{"compound": "Y(CN₂)F", "space_group": "P2₁/m", "system": "O replacing F (O_F)", "method": "r²SCAN with HSE06 band edges", "remark": "further charges may be stable", "emission width at 300 K (electron capture at charge 0) [eV]": 0.63}
{"compound": "Ca2Ge7O16", "space_group": "P-4b2", "system": "V on Ge's site, site 4g at 0.37 0.87 0", "method": "r²SCAN with HSE06 band edges", "emission width at 300 K (electron capture at charge +1) [eV]": 0.66}